With r2SCAN+rVV10, we obtain for Pb2SeBr2 in R-3m, rhombohedral a calculated band-gap energy of 1.71 eV. Calculations on B2CTe in I-42d, tetragonal with evGW0@r2SCAN yield a calculated minimum direct band gap of 0.984 eV. With r²SCAN, we obtain for Fe6NiGe in C2/m, monoclinic (remark: metallic, and in good metals electrons carry most of the heat) a bulk/shear modulus ratio of 3.49, a P-wave velocity VP of 5.28 km s⁻¹, a transverse sound velocity of 2.40 km s⁻¹, an average acoustic velocity of 2.71 km s⁻¹, a Debye temperature θD of 353 K and a κL,min of 1.1 W/(m K). Calculations on Zn3Al2 in R-3m, rhombohedral with r²SCAN yield an optical reflectivity R at 450 nm of 89 %, an optical reflectivity R at 550 nm of 87 %, an optical reflectivity R at 633 nm of 84 % and an optical reflectivity R at 650 nm of 83 %. Calculations on amorphous (ZrO2)0.562(HfO2)0.396(Lu2O3)0.042 with r2SCAN+rVV10 (remark: a learned potential made the glass; this method failed its lab check; its conductivities tend to be low) yield a κAF at 100 K of 0.446 W/(m K), a κAF at 150 K of 0.628 W/(m K), a κAF at 200 K of 0.763 W/(m K), a κAF at 250 K of 0.858 W/(m K), a κAF at 400 K of 1.01 W/(m K) and a κAF at 500 K of 1.06 W/(m K). With r²SCAN, we obtain for Hf5P6 in C2/m, monoclinic a stiffness matrix element C44 of 100 GPa, a stiffness matrix element C55 of 102 GPa, a stiffness matrix element C66 of 79.1 GPa, a stiffness matrix element C15 of -32.2 GPa, a stiffness matrix element C25 of 28.3 GPa and a stiffness matrix element C35 of -1.7 GPa. Calculations on migration of the oxygen vacancy in θ-alumina (q = +2) with RPA+ on HSE06's orbitals (remark: not checked against measurements) yield an activation energy for one hop over the second-shortest distance (2.57 Å) of 2.07 eV. Calculations on Pd2PTe2 in P63/mmc, hexagonal with r2SCAN+rVV10 yield an electric field gradient Vzz at P of 3.40 ×10²¹ V/m², an electric field gradient asymmetry η at the phosphorus nucleus of 0.00, an electric field gradient Vzz at Te of 9.29 ×10²¹ V/m² and an electric field gradient asymmetry η at the tellurium nucleus of 0.00. With HSE, we obtain for ZnBeSe2 in P-4m2 an E_form of -0.87 eV per atom. Calculations on Sc4GeSe2Te in P2/m, monoclinic with HSE yield an E_form of -1.48 eV per atom. With r²SCAN, we obtain for Ga2S2Te in I41md, tetragonal a direction-averaged optical dielectric constant of 5.832, a static refractive index n(0) averaged over directions of 2.415 and a refractive index difference ne − no of -0.082. Calculations on Ca4MgZn in F-43m, cubic with r²SCAN yield a shear modulus μ of 12.3 GPa, a Young's modulus of elasticity of 31.7 GPa, a Poisson coefficient of 0.29, a ρ of 2.08 g/cm^3, a modulus of hydrostatic compression of 24.6 GPa and a universal elastic anisotropy index of 0.12. Calculations on the cubic C(110)/NiAl(110) interface with r2SCAN+rVV10 (remark: this method missed its lab check) yield a static εzz of the film (z along the normal) of 5.88. Calculations on In7RhGeO8 in F-43m with r²SCAN yield a maximum longitudinal piezoelectric coefficient e33* of 0.55 C/m², a maximum longitudinal piezoelectric strain coefficient of 7.1 pC/N, a maximum shear piezoelectric coefficient d of 12.3 pC/N, a magnitude of the piezoelectric charge constant under hydrostatic pressure of 0.0 pC/N, a maximum longitudinal piezoelectric voltage coefficient of 46.6 mV m/N and a max. thickness-mode k² of 1.1 %. With MACE-MPA-0+D3(BJ) (machine-learned potential), we obtain for AgGa4AlSe8 in P-42m an elastic constant C44 of 22.16 GPa, an isotropic Poisson ratio (VRH) of 0.301, an isotropic aggregate VP of 3.585 km s⁻¹, a shear sound speed (polycrystalline) of 1.912 km s⁻¹ and a Debye temperature from elastic wave velocities of 219.8 K. Calculations on Sr(111) on TaB(101) (CrB structure) with r2SCAN+rVV10 yield a work of separation of 1.94 J/m2, a work of adhesion Wad (at most 2γ_metal) of 0.86 J/m2, an equilibrium wetting angle θeq of 0 deg and an interfacial distance of 2.37 angstrom.